Computed values

According to DFT (r2SCAN), the Ca-Pd-In compound CaPd2In2 (No. 11) has a Pd 4d orbital occupancy per atom of 9.4, a palladium 4d band centre (filled states only, Fermi level at zero) of -3.02 eV, an In 5s orbital occupancy per atom of 1.3, an indium 5s band centre (filled states only, Fermi level at zero) of -5.69 eV, an In 5p orbital occupancy per atom of 2.2 and an indium 5p band centre (filled states only, Fermi level at zero) of -2.66 eV.
According to DFT (r2SCAN), the Li-Tm-Ni-Sn compound LiTmNiSn (No. 216) has a Sn 5p orbital occupancy per atom of 3.4 and an occupied Sn 5p band center relative to the valence band maximum of -2.81 eV.
At the DFT (r2SCAN) level, Zr2Mn3Fe (Ama2) shows a Zr 4d orbital occupancy per atom of 3.2, a zirconium 4d band centre (filled states only, Fermi level at zero) of -1.77 eV, a Mn 3d orbital occupancy per atom of 5.7, a manganese 3d band centre (filled states only, Fermi level at zero) of -2.67 eV, a Fe 3d orbital occupancy per atom of 6.7 and an iron 3d band centre (filled states only, Fermi level at zero) of -2.48 eV.
At the DFT (r2SCAN) level, Ca6Co(CN2)2N3 (No. 18) shows a Co 3d orbital occupancy per atom of 7.6, an occupied Co 3d band center relative to the valence band maximum of -1.85 eV, a C 2p orbital occupancy per atom of 2.0, an occupied C 2p band center relative to the valence band maximum of -7.40 eV, a N 2p orbital occupancy per atom of 4.4 and an occupied N 2p band center relative to the valence band maximum of -3.80 eV.
According to r2SCAN+rVV10, Pb3Po2I2 (No. 12) has a Pb 6s orbital occupancy per atom of 2.0, an occupied Pb 6s band center relative to the valence band maximum of -7.87 eV, a Pb 6p orbital occupancy per atom of 1.8, a Po 6p orbital occupancy per atom of 4.3, an occupied Po 6p band center relative to the valence band maximum of -1.82 eV and an I 5p orbital occupancy per atom of 5.3.
At the DFT (r2SCAN) level, the Ta-W-Mo compound TaW4Mo3 (No. 47) shows a Ta 5d orbital occupancy per atom of 4.0, a tantalum 5d band centre (filled states only, Fermi level at zero) of -2.68 eV, a W 5d orbital occupancy per atom of 4.9, a tungsten 5d band centre (filled states only, Fermi level at zero) of -2.87 eV, a Mo 4d orbital occupancy per atom of 5.2 and a molybdenum 4d band centre (filled states only, Fermi level at zero) of -2.97 eV.
At the r2SCAN+rVV10 level, C15H20Cl2NRh (P21/m) shows a N 2p orbital occupancy per atom of 3.5, an occupied N 2p band center relative to the valence band maximum of -5.61 eV, a H 1s orbital occupancy per atom of 0.7, an occupied H 1s band center relative to the valence band maximum of -5.66 eV, a Rh 4d orbital occupancy per atom of 7.7 and an occupied Rh 4d band center relative to the valence band maximum of -1.86 eV.
According to DFT (r2SCAN), NaLu(CO3)2 (C2/c) has a Lu 5d orbital occupancy per atom of 1.2, an occupied Lu 5d band center relative to the valence band maximum of -4.20 eV, a Lu 4f orbital occupancy per atom of 14, an occupied Lu 4f band center relative to the valence band maximum of -2.06 eV, a C 2p orbital occupancy per atom of 1.4 and an occupied C 2p band center relative to the valence band maximum of -5.96 eV.
According to DFT (r2SCAN), BaRhPtSn2 (P4/nmm) has a Sn 5s orbital occupancy per atom of 1.5, a tin 5s band centre (filled states only, Fermi level at zero) of -7.58 eV, a Sn 5p orbital occupancy per atom of 2.8 and a tin 5p band centre (filled states only, Fermi level at zero) of -3.04 eV.
According to DFT (r2SCAN), VNiB3 (vanadium nickel boride) (No. 63) has a V 3d orbital occupancy per atom of 3.9, a vanadium 3d band centre (filled states only, Fermi level at zero) of -3.25 eV, a Ni 3d orbital occupancy per atom of 8.7, a nickel 3d band centre (filled states only, Fermi level at zero) of -2.98 eV, a B 2p orbital occupancy per atom of 2.6 and a boron 2p band centre (filled states only, Fermi level at zero) of -6.04 eV.
According to DFT (r2SCAN), Y2RhPdGa4 (Amm2) has a Ga 4s orbital occupancy per atom of 1.1, a gallium 4s band centre (filled states only, Fermi level at zero) of -6.68 eV, a Ga 4p orbital occupancy per atom of 2.2 and a gallium 4p band centre (filled states only, Fermi level at zero) of -2.83 eV.
According to r2SCAN+U, CuSnF6 (copper tin fluoride) (No. 15) has a Cu 3d orbital occupancy per atom of 9.0, an occupied Cu 3d band center relative to the valence band maximum of -2.77 eV, a Sn 5s orbital occupancy per atom of 0.5, an occupied Sn 5s band center relative to the valence band maximum of -6.88 eV, a Sn 5p orbital occupancy per atom of 0.6 and an occupied Sn 5p band center relative to the valence band maximum of -4.29 eV.
According to DFT (r2SCAN), TiRhPt6 (P4/mmm) has a Ti 3d orbital occupancy per atom of 2.7, a titanium 3d band centre (filled states only, Fermi level at zero) of -2.94 eV, a Rh 4d orbital occupancy per atom of 8.2, a rhodium 4d band centre (filled states only, Fermi level at zero) of -2.36 eV, a Pt 5d orbital occupancy per atom of 8.9 and a platinum 5d band centre (filled states only, Fermi level at zero) of -3.70 eV.
At the r2SCAN+U level, AcCrMoO6 (P312) shows a Mo 4d orbital occupancy per atom of 3.2, an occupied Mo 4d band center relative to the valence band maximum of -5.44 eV, an O 2p orbital occupancy per atom of 4.8 and an occupied O 2p band center relative to the valence band maximum of -3.45 eV.
At the r2SCAN+rVV10 level, Cd(NH3)2S (No. 15) shows a S 3p orbital occupancy per atom of 5.2 and an occupied S 3p band center relative to the valence band maximum of -1.16 eV.
At the DFT (r2SCAN) level, NH4ScAs2O7 (No. 14) shows an As 4s orbital occupancy per atom of 0.5, an occupied As 4s band center relative to the valence band maximum of -8.29 eV, an As 4p orbital occupancy per atom of 1.2, an occupied As 4p band center relative to the valence band maximum of -4.42 eV, an O 2p orbital occupancy per atom of 5.0 and an occupied O 2p band center relative to the valence band maximum of -2.07 eV.
According to DFT (r2SCAN), SrGaSi (strontium gallium silicide) (No. 47) has a Ga 4s orbital occupancy per atom of 1.1, a gallium 4s band centre (filled states only, Fermi level at zero) of -7.54 eV, a Ga 4p orbital occupancy per atom of 2.7, a gallium 4p band centre (filled states only, Fermi level at zero) of -3.07 eV, a Si 3p orbital occupancy per atom of 3.3 and a silicon 3p band centre (filled states only, Fermi level at zero) of -3.37 eV.
At the DFT (r2SCAN) level, the Ta-V-W-Mo compound TaV2WMo5 (No. 36) shows a Ta 5d orbital occupancy per atom of 4.0, a tantalum 5d band centre (filled states only, Fermi level at zero) of -2.18 eV, a V 3d orbital occupancy per atom of 3.9, a vanadium 3d band centre (filled states only, Fermi level at zero) of -1.61 eV, a W 5d orbital occupancy per atom of 4.9 and a tungsten 5d band centre (filled states only, Fermi level at zero) of -2.55 eV.
According to DFT (r2SCAN), Ba2Cu3InGe4 (barium copper indium germanide) (No. 115) has a Ba 5p orbital occupancy per atom of 6.0, a barium 5p band centre (filled states only, Fermi level at zero) of -13.23 eV, a Cu 3d orbital occupancy per atom of 9.7, a copper 3d band centre (filled states only, Fermi level at zero) of -3.00 eV, an In 5s orbital occupancy per atom of 1.1 and an indium 5s band centre (filled states only, Fermi level at zero) of -6.34 eV.
At the DFT (r2SCAN) level, Pd4BiAs2 (palladium bismuth arsenide) (No. 136) shows a Pd 4d orbital occupancy per atom of 9.2, a palladium 4d band centre (filled states only, Fermi level at zero) of -3.15 eV, a Bi 6s orbital occupancy per atom of 1.9, a bismuth 6s band centre (filled states only, Fermi level at zero) of -10.82 eV, a Bi 6p orbital occupancy per atom of 2.7 and a bismuth 6p band centre (filled states only, Fermi level at zero) of -3.92 eV.
At the DFT (r2SCAN) level, Y2Ru4Ge3P (No. 99) shows an Y 4d orbital occupancy per atom of 1.9, an yttrium 4d band centre (filled states only, Fermi level at zero) of -2.74 eV, a Ru 4d orbital occupancy per atom of 7.5, a ruthenium 4d band centre (filled states only, Fermi level at zero) of -2.49 eV, a Ge 4s orbital occupancy per atom of 1.3 and a germanium 4s band centre (filled states only, Fermi level at zero) of -9.44 eV.
According to DFT (r2SCAN), the Mn-Ni-Ru-Sn compound MnNiRuSn (No. 216) has a Sn 5s orbital occupancy per atom of 1.3, a tin 5s band centre (filled states only, Fermi level at zero) of -8.91 eV, a Sn 5p orbital occupancy per atom of 3.0 and a tin 5p band centre (filled states only, Fermi level at zero) of -4.38 eV.
At the r2SCAN+U level, MnInF5 (manganese indium fluoride) (No. 71) shows a F 2p orbital occupancy per atom of 5.6 and an occupied F 2p band center relative to the valence band maximum of -3.74 eV.
According to DFT (r2SCAN), RbNaSiF6 (No. 149) has a Rb 4p orbital occupancy per atom of 6.0, an occupied Rb 4p band center relative to the valence band maximum of -6.40 eV, a Si 3p orbital occupancy per atom of 0.6, an occupied Si 3p band center relative to the valence band maximum of -3.70 eV, a F 2p orbital occupancy per atom of 5.7 and an occupied F 2p band center relative to the valence band maximum of -1.62 eV.